{"compound": "C18H22N2O4", "space_group": "P-1", "method": "SevenNet-0+D3(BJ) (machine-learned potential)", "volume of the unit cell (Z = 1) [Å³]": 375.0}
{"compound": "AlLaO3", "space_group": "P3m1", "method": "SevenNet-l3i5 (machine-learned potential)", "volume of the unit cell [Å³]": 68.91, "number of formula units Z": 1}
{"compound": "CaLuN4Ta2", "space_group": "Pnnm", "method": "DFT-r2SCAN", "volume of the unit cell [Å³]": 187.0, "number of atoms in the cell": 16}
{"compound": "Cl5ITl6", "space_group": "C2/m", "method": "r2SCAN+rVV10", "volume of the unit cell [Å³]": 797.0, "number of atoms in the cell": 24}
{"compound": "AlO7ScSi2", "space_group": "C2", "method": "DFT-PBEsol", "volume of the unit cell (22 atoms) [Å³]": 229.9}
{"compound": "BaO6Pt2Sr", "space_group": "P2_1/m", "method": "DFT-r2SCAN", "volume of the unit cell [Å³]": 294.4, "number of formula units Z": 2}
{"compound": "hexagonal Ge2Sb2Te5", "space_group": "P-3m1", "method": "r2SCAN+D4", "volume of the unit cell [Å³]": 276.5, "number of formula units Z": 1}
{"compound": "Se2SrTa", "space_group": "P-6m2", "method": "DFT-PBEsol", "volume of the unit cell [Å³]": 102.5, "number of formula units Z": 1}
{"compound": "Hf3P4Ti", "space_group": "P3m1", "method": "DFT-r2SCAN", "volume of the unit cell [Å³]": 138.5, "number of formula units Z": 1, "volume per atom [Å³]": 17.31}
{"compound": "Ag7Pt", "space_group": "C2/m", "method": "SevenNet-0 (machine-learned potential)", "volume of the unit cell [Å³]": 283.2, "number of atoms in the cell": 16}
{"compound": "CuNb2O6", "space_group": "P-1", "method": "DFT-r2SCAN", "remark": "not the ground state", "volume of the unit cell (Z = 1) [Å³]": 111.7}
{"compound": "Sb2B2P3As", "space_group": "P3m1", "method": "DFT-PBEsol", "volume of the unit cell [Å³]": 141.0, "number of atoms in the cell": 8}
{"compound": "I6K2Sn", "space_group": "I4/m", "method": "r2SCAN+rVV10", "volume of the unit cell [Å³]": 726.3, "number of formula units Z": 2}
{"compound": "Br4CsGeRb", "space_group": "I4mm", "method": "PET-MAD-S 1.6 (machine-learned potential)", "volume of the unit cell (Z = 2) [Å³]": 531.3, "volume per atom [Å³]": 37.95}
{"compound": "O6Sr2TaZr", "space_group": "P4/mmm", "method": "DFT-PBEsol", "volume of the unit cell [Å³]": 135.2, "number of formula units Z": 1}
{"compound": "CaAg2Se2", "space_group": "P-3m1", "method": "DFT-PBEsol", "volume of the unit cell (5 atoms) [Å³]": 111.0}
{"compound": "AgO4SbZn", "space_group": "I-4", "method": "DFT (LDA)", "volume of the unit cell [Å³]": 213.9, "number of formula units Z": 2, "volume per atom [Å³]": 15.28}
{"compound": "As4CdIn2Sn", "space_group": "I-42m", "method": "rev-vdW-DF2", "volume of the unit cell (16 atoms) [Å³]": 475.0, "volume per atom [Å³]": 29.69}
{"compound": "CNNbV", "space_group": "P3m1", "method": "DFT-PBE", "volume of the unit cell (Z = 1) [Å³]": 40.56}
{"compound": "wurtzite HgTe", "method": "DFT-PBEsol", "volume of the unit cell [Å³]": 138.1, "number of atoms in the cell": 4}
{"compound": "As4Hf4IrRh3", "space_group": "P-43m", "method": "DFT-r2SCAN", "volume of the unit cell (12 atoms) [Å³]": 221.4, "volume per atom [Å³]": 18.45}
{"compound": "KTaO3", "space_group": "Pm-3m", "method": "DFT-r2SCAN", "volume of the unit cell (5 atoms) [Å³]": 63.81, "volume per atom [Å³]": 12.76}
{"compound": "F2H2Si", "space_group": "C2/c", "method": "rev-vdW-DF2", "volume of the unit cell [Å³]": 258.5, "number of atoms in the cell": 20}
{"compound": "Zr32N43", "space_group": "Cm", "method": "DFT-r2SCAN", "volume of the unit cell (150 atoms) [Å³]": 2002}
{"compound": "ClPSe", "space_group": "P2_1/m", "method": "r2SCAN+D3(BJ)", "remark": "doubtful: it relaxed to a cell whose proportions differ from the given one's by over 8%", "volume of the unit cell (Z = 2) [Å³]": 136.8, "volume per atom [Å³]": 22.80}
{"compound": "CoGe2HfY", "space_group": "I-4m2", "method": "MACE-MPA-0 (machine-learned potential)", "volume of the unit cell (Z = 2) [Å³]": 186.2}
{"compound": "CsHgSe3Y", "space_group": "Cmcm", "method": "DFT-r2SCAN", "volume of the unit cell [Å³]": 767.5, "number of atoms in the cell": 24, "volume per atom [Å³]": 31.98}
{"compound": "Ag2Au", "space_group": "Immm", "method": "DFT-r2SCAN", "volume of the unit cell (Z = 2) [Å³]": 104.2}
{"compound": "CCuHf2", "space_group": "Cmcm", "method": "DFT-r2SCAN", "volume of the unit cell [Å³]": 238.9, "number of atoms in the cell": 16, "volume per atom [Å³]": 14.93}
{"compound": "FeRhZr2", "space_group": "Cmmm", "method": "DFT-r2SCAN", "volume of the unit cell [Å³]": 136.1, "number of atoms in the cell": 8, "volume per atom [Å³]": 17.01}
{"compound": "CaSn", "space_group": "Cmcm", "method": "DFT-r2SCAN", "volume of the unit cell [Å³]": 242.6, "number of formula units Z": 4}
{"compound": "AuCNb3", "space_group": "Cmcm", "method": "DFT-r2SCAN", "volume of the unit cell [Å³]": 312.0, "number of formula units Z": 4}